PET-OMat-S (machine-learned potential) gives ZrMoC (space group I41md) a unit-cell volume (Z = 4) of 178.2 Å³. r2SCAN meta-GGA gives CaRhCu (space group Ima2) a unit-cell volume of 221.5 Å³ and a number of formula units Z of 4. r2SCAN meta-GGA gives Li11Ti5O16 (space group P-1) a unit-cell volume of 563.2 Å³ and a number of formula units Z of 2. r2SCAN+rVV10 gives HfTiS2Se2 (space group C2/m) a unit-cell volume of 267.4 Å³ and a number of atoms in the cell of 12. SevenNet-l3i5 (machine-learned potential) predicts that Hf3TiN4 (space group Pm-3m) has a unit-cell volume of 89.98 Å³ and a number of formula units Z of 1. r2SCAN+rVV10 predicts that CrPSe3 (space group P21/m) has a unit-cell volume (20 atoms) of 447.2 Å³ and a volume per atom of 22.36 Å³. r2SCAN+rVV10 gives Y2Bi2O (space group C2/m) a unit-cell volume of 510.2 Å³ and a number of formula units Z of 4. MACE-MPA-0 (machine-learned potential) predicts that potassium bismuthate (KBiO3) (space group R-3) has a unit-cell volume (hexagonal axes) of 542.4 Å³, a number of atoms in the cell of 30 and a volume per atom of 18.08 Å³. MS1 predicts that SrNbF6 (space group Fm-3m) has a unit-cell volume (Z = 4) of 686.7 Å³. DFT (PBEsol) gives TaNi6Ga (space group P4/mmm) a unit-cell volume of 91.37 Å³ and a number of atoms in the cell of 8. r2SCAN meta-GGA gives CaMgF4 (space group Cmcm) a unit-cell volume of 309.4 Å³, a number of formula units Z of 4 and a volume per atom of 12.89 Å³. SevenNet-0 (machine-learned potential) gives Ti2N2O (space group Cmc21) a unit-cell volume of 329.7 Å³, a number of formula units Z of 4 and a volume per atom of 16.49 Å³. r2SCAN+U gives MoO(PO4) (space group Cc) a unit-cell volume (Z = 4) of 346.9 Å³ and a volume per atom of 12.39 Å³. r2SCAN+D3(BJ)-ATM gives ZnCd2Al3Bi3Te3 (space group Cm) a unit-cell volume of 768.6 Å³, a number of formula units Z of 2 and a volume per atom of 32.02 Å³. HSE06+D3 predicts that Tl4In2TeSe4 (space group Cmc21) has a unit-cell volume of 1335 Å³ and a number of atoms in the cell of 44. DFT (PBEsol) gives TlAgMnSnI6 (space group R3) a unit-cell volume (hexagonal axes, Z = 3) of 1074 Å³. MACE-MPA-0 (machine-learned potential) gives kotulskite (PdTe) (space group P63/mmc) a unit-cell volume (Z = 2) of 89.61 Å³ and a volume per atom of 22.40 Å³. r2SCAN+rVV10 predicts that Pd2TlTe (space group P-6m2) has a unit-cell volume of 84.32 Å³ and a number of formula units Z of 1. HSE06 hybrid DFT gives NaHgSbTe4 (space group I-4) a unit-cell volume (14 atoms) of 576.4 Å³ and a volume per atom of 41.17 Å³. MACE-MPA-0 (machine-learned potential) predicts that TaSiC2 (space group P63mc) has a unit-cell volume (8 atoms) of 99.78 Å³ and a volume per atom of 12.47 Å³. r2SCAN meta-GGA gives CuAgGeS3 (space group P1) a unit-cell volume of 120.9 Å³ and a number of formula units Z of 1. r2SCAN+rVV10 predicts that Tl3MgCdTa3O14 (space group R-3m) has a unit-cell volume (hexagonal axes, Z = 3) of 835.6 Å³. SOGGA11 predicts that ScAlF6 (space group Fm-3m) has a unit-cell volume (Z = 4) of 480.2 Å³. DFT (PBEsol) predicts that ScPt2Hg (space group P4/mmm) has a unit-cell volume (Z = 1) of 67.89 Å³. r2SCAN meta-GGA gives PrZr3F15 (space group R3m) a unit-cell volume (hexagonal axes, 57 atoms) of 817.4 Å³ and a volume per atom of 14.34 Å³. GFN1-xTB (tight binding) gives BeSe (space group Fm-3m) a unit-cell volume of 120.0 Å³ and a number of atoms in the cell of 8. r2SCAN meta-GGA predicts that Ta4MnFe (space group P4/nmm) has a unit-cell volume (Z = 2) of 192.8 Å³. r2SCAN meta-GGA predicts that InHf6N4 (space group Cmcm) has a unit-cell volume (Z = 4) of 627.0 Å³. HSE06 hybrid DFT gives Ta3W2Mo (space group Cmmm) a unit-cell volume (Z = 2) of 200.4 Å³ and a volume per atom of 16.70 Å³. r2SCAN+rVV10 predicts that LiAsSe2 (space group P21/c) has a unit-cell volume of 357.1 Å³ and a number of formula units Z of 4. rev-vdW-DF2 predicts that Ga2B2N3P (space group Pmm2) has a unit-cell volume (Z = 1) of 97.11 Å³. PET-OMat-S (machine-learned potential) gives L10 AgAu (space group P4/mmm) a unit-cell volume (2 atoms) of 35.61 Å³.